r2SCAN+U predicts that MgFeTi4O10 (Amm2, No. 38) has a Mg-site Vzz of -0.157 ×10²¹ V/m², an EFG asymmetry parameter η at the Mg site of 0.09, a Mg NQCC (absolute value) of 0.755 MHz, a maximum magnesium nuclear quadrupole resonance (NQR) frequency of 0.226 MHz, a Fe-site Vzz of 18.6 ×10²¹ V/m² and an EFG asymmetry parameter η at the Fe site of 0.20.
PBEsol gives Fe3Ir (P4/mmm, No. 123) a C12 of 91.60 GPa, a C13 of 188.4 GPa, a C33 of 301.8 GPa, a C44 of 143.7 GPa, a maximum local spin moment of 2.671 μ_B and a polycrystalline Poisson's ratio ν (Hill average) of 0.304.
HSE06 + SOC gives holes in BaSrMgAsP (Cmc21) a Seebeck coefficient at 300 K and a carrier concentration of 1e+18 cm⁻³ of 440 uV/K, a Seebeck coefficient at 300 K and a carrier concentration of 1e+19 cm⁻³ of 253 uV/K, a Seebeck coefficient at 300 K and a carrier concentration of 1e+20 cm⁻³ of 125 uV/K and a Seebeck coefficient at 300 K and a carrier concentration of 1e+21 cm⁻³ of 51 uV/K.
r2SCAN+rVV10 predicts that AuSn(10-11) on top of CuScS2(11-20) has a closest atomic contact across the interface of 2.53 Å.
Experimentally, Ca2GeO4 (I4/mmm) has a = 3.7, c = 11.88 Å (K2NiF4 type, 298 K, X-ray powder diffraction) and a density of 4.42 g/cm³ (K2NiF4 type, 298 K, X-ray density, X-ray powder diffraction). HSE06 predicts that K2NiF4-type Ca2GeO4 (I4/mmm) has a unit cell dimension a of 3.734 Å, a c-axis lattice parameter of 11.72 Å, a ρ of 4.406 g cm⁻³, a mean nearest-neighbor separation of 1.987 Å, a shortest Ge nearest-neighbour distance of 1.867 Å and a maximum first-shell bond length around germanium of 1.885 Å.
r2SCAN+rVV10 with HSE06 band edges predicts that GaGeTe(0001)/hexagonal MoTe2(0001) has a VBO (GaGeTe relative to MoTe2) of 0.44 eV and a CBO (GaGeTe relative to MoTe2) of 0.04 eV.
r2SCAN+U gives MgNiPdF6 (P4_2nm, No. 102) an energy above hull (E_hull) of 20 meV per atom and a ρ of 4.66 g cm⁻³.
r2SCAN+U predicts that CuNiF4 (P2_1/c, No. 14) has an electron effective mass for density of states calculations of 14 m0, a CB effective density of states at 300 K of 1.3e+21 cm⁻³, an energy offset of the next same-spin conduction band of 2.47 eV, a hole effective mass of 6.4 m0, a mdh* of 9.9 m0 and an effective density of states in the valence band at 300 K of 7.8e+20 cm⁻³.
Experiment gives WSb2O6 (tungstibite, P21212) a refractive index of 2.285 (single crystal, at 589 nm, least principal value). r²SCAN predicts that WSb2O6 (P-1, No. 2) has an electronic dielectric constant of 5.39, an ionic part of the relative permittivity of 33.1, an optical index n of 2.32, a birefringence δ of 0.227, a normal-incidence reflectance below the band gap of 0.158 and an optical polarizability of 18.2 Å³ per formula unit.
PBEsol predicts that Cr3Si (Fm-3m) (+1.6% uniaxial strain along [001], other dimensions held) has a lowest optical-branch frequency at the BZ center (negative for an imaginary mode) of 173.8 1/cm.
HSE06 + SOC gives AgAuS (P2_1/m, No. 11) a Seebeck coefficient α (undoped, direction of maximum σ, T = 600 K) of -269 uV/K, a Seebeck coefficient α (undoped, direction of maximum σ, T = 900 K) of -214 uV/K, a zero-doping Seebeck coefficient at 600 K in the second most conductive principal direction of -333 uV/K, a zero-doping Seebeck coefficient at 900 K in the second most conductive principal direction of -222 uV/K, an intrinsic Seebeck coefficient along the least conductive principal axis at 600 K of 230 uV/K and an intrinsic Seebeck coefficient along the least conductive principal axis at 900 K of 182 uV/K.
r2SCAN+rVV10 with HSE06 band edges gives a vacant gold site in Na2AuSb (Cmcm, No. 63) (under the most favorable growth conditions for the defect) a formation energy (charge 0, Fermi level at VBM) of 1.26 eV and a formation energy (charge -1, Fermi level at VBM) of 1.43 eV.